Simulation summary

formula & symmetry & method & conduction-band density-of-states effective mass [m_0] & conduction band effective density of states N$_{c}$ at 300 K [per cm³] & splitting between the lowest and second-lowest conduction bands [eV] & valence-band hole effective mass [m_0] & density-of-states mass m$_{d}$* for holes [m_0] & N$_{v}$ at 300 K [per cm³] \\
\hline
Cs$_{3}$Ag(PO$_{4}$)$_{2}$ & C2/m & DFT-r2SCAN & 7.2 & 4.8e+20 & 4.97 & 7.2 & 16 & 1.6e+21 \\